We ran r²SCAN on Li₂Pb₂Pd (space group Fddd, No. 70) and found that its Bader partial charge averaged over Li sites is 0.87 e, its Bader partial charge averaged over Pd sites is -1.04 e and its Bader partial charge averaged over Pb sites is -0.35 e.
We ran HSE on a sulfur–vacancy defect pair (SAs–VGa) in CuAu-I ordered In₀.₅Ga₀.₅As (space group P4̄m2, No. 115) (alloy in an ordered configuration) (remark: S_As–v_Ga(0) may not be converged) and found that its total spin moment for q = 0 is 0 Bohr magnetons.
When Zr on Ho's site in HoCuS2 (space group Pnma) is calculated with DD-RSH-CAM (remark: further charges may be stable; 4f levels left out), the donor level (0/+1) above Ev is 2.09 eV, the donor level (0/+1) below Ec is 0.95 eV, the acceptor level (-1/0) above Ev is 2.84 eV and the acceptor level (-1/0) below Ec is 0.19 eV.
We ran r²SCAN on Al₉Cu₂Y₃ (space group Immm, No. 71) and found that its 44 component of the elastic stiffness tensor in Voigt notation is 62.6 GPa, its 55 component of the elastic stiffness tensor in Voigt notation is 79.3 GPa and its 66 component of the elastic stiffness tensor in Voigt notation is 68.4 GPa.
We ran r²SCAN on Ga₃Sc₂Zn₃ (space group Pmmm, No. 47) and found that its imaginary dielectric function ε2 (interband only) at 0.5 eV is 37, its imaginary dielectric function ε2 (interband only) at 0.75 eV is 28, its imaginary dielectric function ε2 (interband only) at 1 eV is 24, its imaginary dielectric function ε2 (interband only) at 1.25 eV is 23, its imaginary dielectric function ε2 (interband only) at 1.5 eV is 25 and its imaginary dielectric function ε2 (interband only) at 2 eV is 29.
We ran r2SCAN with HSE06 band edges on iridium monosilicide on top of silicon(111), with segregated Mg (remark: this method failed its lab check) and found that its barrier height ΦBn is 0.71 eV and its barrier height ΦBp is 0.41 eV.
We ran r²SCAN on CuNi₂ (space group I4/mmm, No. 139) and found that its calculated density is 9.26 g/cm3, its decomposition energy (negative if stable) is 43 meV atom⁻¹, its cohesive energy (E_coh) is 4.36 eV/atom and its D(EF) is 0.68 per eV per atom.
When Pd2ZnAl (space group Fm-3m) is calculated with LDA, the electronic density of states near the Fermi level (within about 0.4 eV) is 0.379 states/eV per atom.
When electrons in KHSeO3 (space group P-1) is calculated with HSE06 + spin-orbit coupling, the thermopower S with 1e+18 carriers/cm³ at 600 K is -698 μV K⁻¹, the thermopower S with 1e+19 carriers/cm³ at 600 K is -499 μV K⁻¹, the thermopower S with 1e+20 carriers/cm³ at 600 K is -304 μV K⁻¹ and the thermopower S with 1e+21 carriers/cm³ at 600 K is -128 μV K⁻¹.
When Zn4MnSe5 (space group Cm) is calculated with r²SCAN, the G-modulus is 26.0 GPa, the E-modulus is 68.5 GPa, the Poisson ratio (ν) is 0.32, the calculated density is 5.09 g/cm3, the incompressibility K is 62.4 GPa and the AU is 0.78. When Zn0.8Mn0.2Se (alloy, wurtzite, P63mc) is measured, the density is 5.0685 g/cm³ (X-ray density, X-ray diffraction).
We ran WC on Rb5CuO2Te (space group P4/mmm) and found that its calculated minimum direct band gap is 0.898 eV.
When O₁₂Rb₂Si₄U (space group P1̄, No. 2) is calculated with r²SCAN, the 45 component of the elastic stiffness tensor in Voigt notation is -0.7 GPa, the 46 component of the elastic stiffness tensor in Voigt notation is 1.7 GPa and the 56 component of the elastic stiffness tensor in Voigt notation is -3.5 GPa.